{"compound": "monoclinic Nb3V2Ge", "space_group": "C2, #5", "method": "r²SCAN", "volume of the unit cell [Å³]": 1525, "number of formula units Z": 16}
{"compound": "rhombohedral Ag2GeTeO6", "space_group": "R3, #146", "method": "HSE", "volume of the unit cell (hexagonal axes, Z = 3) [Å³]": 390.0, "volume per atom [Å³]": 13.00}
{"compound": "trigonal AlCrO4H2", "space_group": "P-3m1, #164", "method": "r²SCAN", "volume of the unit cell [Å³]": 64.16, "number of atoms in the cell": 8}
{"compound": "PtPd2Co3Si3", "space_group": "Amm2", "method": "MACE-MPA-0 (machine-learned potential)", "volume of the unit cell [Å³]": 227.0, "number of atoms in the cell": 18}
{"compound": "monoclinic Sn2Bi2S5", "space_group": "Cm, #8", "method": "r²SCAN", "volume of the unit cell [Å³]": 490.4, "number of atoms in the cell": 18}
{"compound": "TmRh6Si4", "space_group": "P-6m2", "method": "r²SCAN", "volume of the unit cell [Å³]": 156.9, "number of formula units Z": 1, "volume per atom [Å³]": 14.26}
{"compound": "EuPdSi", "space_group": "P213", "method": "r²SCAN", "volume of the unit cell [Å³]": 265.2, "number of atoms in the cell": 12}
{"compound": "triclinic Sr5Mo2N7", "space_group": "P-1, #2", "method": "r2SCAN+rVV10", "volume of the unit cell [Å³]": 491.7, "number of formula units Z": 2, "volume per atom [Å³]": 17.56}
{"compound": "rhombohedral ThAg2As2", "space_group": "R-3m, #166", "method": "HSE", "volume of the unit cell (hexagonal axes) [Å³]": 336.3, "number of atoms in the cell": 15, "volume per atom [Å³]": 22.42}
{"compound": "Ta6V2CrCo3", "space_group": "Immm", "method": "GGA-PBEsol", "volume of the unit cell [Å³]": 343.1, "number of formula units Z": 2, "volume per atom [Å³]": 14.30}
{"compound": "orthorhombic WAl2", "space_group": "Fmmm, #69", "method": "r²SCAN", "volume of the unit cell [Å³]": 181.9, "number of atoms in the cell": 12}
{"compound": "cubic Ti6RhNi", "space_group": "Pm-3, #200", "method": "HSE", "volume of the unit cell [Å³]": 121.1, "number of formula units Z": 1}
{"compound": "IrRu7", "space_group": "Fm-3m", "method": "r²SCAN", "volume of the unit cell (Z = 4) [Å³]": 437.9}
{"compound": "trigonal Ca2(OH)2BrCl", "space_group": "P3m1, #156", "method": "r²SCAN", "volume of the unit cell (Z = 1) [Å³]": 132.8}
{"compound": "orthorhombic LiTlPdO4", "space_group": "Imma, #74", "method": "r²SCAN", "volume of the unit cell (Z = 4) [Å³]": 367.9, "volume per atom [Å³]": 13.14}
{"compound": "TiMoSn4", "space_group": "I4/mcm", "method": "r²SCAN", "volume of the unit cell (24 atoms) [Å³]": 519.8, "volume per atom [Å³]": 21.66}
{"compound": "LaPt4Zn2Al", "space_group": "R-3m", "method": "r²SCAN", "volume of the unit cell (hexagonal axes) [Å³]": 419.8, "number of atoms in the cell": 24}
{"compound": "tetragonal CuSiBO4", "space_group": "I-4, #82", "method": "r2SCAN+U", "volume of the unit cell (14 atoms) [Å³]": 140.4, "volume per atom [Å³]": 10.03}
{"compound": "cubic Fe2CuGe", "space_group": "F-43m, #216", "method": "r²SCAN", "volume of the unit cell [Å³]": 196.5, "number of atoms in the cell": 16}
{"compound": "orthorhombic Mo2AsP", "space_group": "Pmn2_1, #31", "method": "MACE-MPA-0 (machine-learned potential)", "volume of the unit cell [Å³]": 122.9, "number of formula units Z": 2}
{"compound": "monoclinic Hf2Zr2TiSe10", "space_group": "Cm, #8", "method": "HSE06+D3", "volume of the unit cell [Å³]": 751.9, "number of formula units Z": 2}
{"compound": "Zr2GaC", "space_group": "R-3m", "method": "vdW-DF3-opt1", "volume of the unit cell (hexagonal axes, 12 atoms) [Å³]": 198.4}
{"compound": "spinel MgV2O4", "space_group": "Fd-3m, #227", "method": "SevenNet-l3i5 (machine-learned potential)", "remark": "not the ground state", "volume of the unit cell [Å³]": 624.6, "number of formula units Z": 8, "volume per atom [Å³]": 11.15}
{"compound": "hexagonal BaF2", "space_group": "P-62m, #189", "method": "GGA-PBEsol", "volume of the unit cell (9 atoms) [Å³]": 155.6}